Simulation summary

HSE06+SOC run on orthorhombic silver indium sulfide, p-type carriers finished: largest ratio of power factor to scattering time at 300 K = 11 ×10¹⁰ W/(m K² s), largest ratio of power factor to scattering time at 600 K = 26 ×10¹⁰ W/(m K² s), largest ratio of power factor to scattering time at 900 K = 37 ×10¹⁰ W/(m K² s)
HSE06+SOC run on ZnIn2SnSb4 (I-42m, #121), electron carriers finished: max. power factor/τ (Seebeck magnitude ≥ 100 μV/K, T = 300 K) = 0.51 ×10¹⁰ W/(m K² s), max. power factor/τ (Seebeck magnitude ≥ 100 μV/K, T = 600 K) = 14 ×10¹⁰ W/(m K² s)
r2SCAN+SOC run on Ca5ZnO6 (C2/m, #12), electron carriers finished: largest ratio of power factor to scattering time at 300 K = 4.3 ×10¹⁰ W/(m K² s), largest ratio of power factor to scattering time at 600 K = 16 ×10¹⁰ W/(m K² s), largest ratio of power factor to scattering time at 900 K = 33 ×10¹⁰ W/(m K² s)
r2SCAN+SOC run on Hf3SiO8 (I-42m, #121), electron carriers finished: largest ratio of power factor to scattering time at 300 K = 20 ×10¹⁰ W/(m K² s), largest ratio of power factor to scattering time at 600 K = 34 ×10¹⁰ W/(m K² s), largest ratio of power factor to scattering time at 900 K = 36 ×10¹⁰ W/(m K² s)
r2SCAN+SOC run on calcite-type scandium borate, electron carriers finished: largest ratio of power factor to scattering time at 300 K = 15 ×10¹⁰ W/(m K² s), largest ratio of power factor to scattering time at 600 K = 36 ×10¹⁰ W/(m K² s), largest ratio of power factor to scattering time at 900 K = 51 ×10¹⁰ W/(m K² s)
r2SCAN+SOC run on Nb3Cr3C (Fd-3m, #227), electron carriers (remark: The undoped crystal's own electrons and holes change the coefficient by 10 μV/K or more up to 10²¹ per cm³ at 300 K, up to 10²¹ at 600 K and up to 10²¹ at 900 K, and the second set's often at heavier doping and lower temperature too. Those values hang on the overlap, and on giving electrons and holes the same relaxation time. r2SCAN can close a real gap. HSE06 gives these bands no gap) finished: largest ratio of power factor to scattering time at 300 K = 5.1 ×10¹⁰ W/(m K² s), largest ratio of power factor to scattering time at 600 K = 4.3 ×10¹⁰ W/(m K² s), largest ratio of power factor to scattering time at 900 K = 2.7 ×10¹⁰ W/(m K² s)
HSE run on praseodymium oxytelluride (I4/mmm, #139), electron carriers finished: largest ratio of power factor to scattering time at 300 K = 15 ×10¹⁰ W/(m K² s), largest ratio of power factor to scattering time at 600 K = 30 ×10¹⁰ W/(m K² s), largest ratio of power factor to scattering time at 900 K = 44 ×10¹⁰ W/(m K² s)
HSE06+SOC run on ZnBeS2 (I-42d, #122), electron carriers finished: largest ratio of power factor to scattering time at 300 K = 6.7 ×10¹⁰ W/(m K² s), largest ratio of power factor to scattering time at 600 K = 23 ×10¹⁰ W/(m K² s), largest ratio of power factor to scattering time at 900 K = 42 ×10¹⁰ W/(m K² s)
r2SCAN+SOC run on Ba(AsF6)F (P-1, #2), electron carriers finished: largest ratio of power factor to scattering time at 300 K = 4.0 ×10¹⁰ W/(m K² s), largest ratio of power factor to scattering time at 600 K = 9.9 ×10¹⁰ W/(m K² s), largest ratio of power factor to scattering time at 900 K = 15 ×10¹⁰ W/(m K² s)
HSE06+SOC run on rhombohedral yttrium oxyfluoride, p-type carriers finished: largest ratio of power factor to scattering time at 300 K = 18 ×10¹⁰ W/(m K² s), largest ratio of power factor to scattering time at 600 K = 32 ×10¹⁰ W/(m K² s), largest ratio of power factor to scattering time at 900 K = 36 ×10¹⁰ W/(m K² s)
HSE06+SOC run on Ba2LaAg5S6 (C2/m, #12), p-type carriers finished: largest ratio of power factor to scattering time at 300 K = 4.1 ×10¹⁰ W/(m K² s), largest ratio of power factor to scattering time at 600 K = 10 ×10¹⁰ W/(m K² s), largest ratio of power factor to scattering time at 900 K = 18 ×10¹⁰ W/(m K² s)
HSE06+SOC run on SrCaMgF6 (P-31c, #163), electron carriers finished: largest ratio of power factor to scattering time at 300 K = 3.0 ×10¹⁰ W/(m K² s), largest ratio of power factor to scattering time at 900 K = 17 ×10¹⁰ W/(m K² s)
HSE06+SOC run on MgInGaF6 (P312), holes finished: largest ratio of power factor to scattering time at 300 K = 9.8 ×10¹⁰ W/(m K² s), largest ratio of power factor to scattering time at 600 K = 22 ×10¹⁰ W/(m K² s), largest ratio of power factor to scattering time at 900 K = 28 ×10¹⁰ W/(m K² s)
r2SCAN+SOC run on LuAuSi (P-6m2, #187), p-type carriers (remark: The undoped crystal's own electrons and holes change the coefficient by 10 μV/K or more up to 10²⁰ per cm³ at 300 K, up to 10²⁰ at 600 K and up to 10²¹ at 900 K, and the second set's often at heavier doping and lower temperature too. Those values, of which some even have their sign reversed, hang on the overlap, and on giving electrons and holes the same relaxation time. r2SCAN can close a real gap. HSE06 gives these bands no gap) finished: largest ratio of power factor to scattering time at 300 K = 0.0014 ×10¹⁰ W/(m K² s), largest ratio of power factor to scattering time at 600 K = 0.25 ×10¹⁰ W/(m K² s), largest ratio of power factor to scattering time at 900 K = 1.2 ×10¹⁰ W/(m K² s)
r2SCAN+SOC run on ordered Cd0.5Zn0.5S (P-4m2, #115), p-type carriers finished: max. power factor/τ (Seebeck magnitude ≥ 100 μV/K, T = 300 K) = 11 ×10¹⁰ W/(m K² s)
r2SCAN+SOC run on BaSrAg2Se2F2 (P4mm), electrons finished: largest ratio of power factor to scattering time at 300 K = 2.3 ×10¹⁰ W/(m K² s), largest ratio of power factor to scattering time at 600 K = 6.1 ×10¹⁰ W/(m K² s), largest ratio of power factor to scattering time at 900 K = 10 ×10¹⁰ W/(m K² s)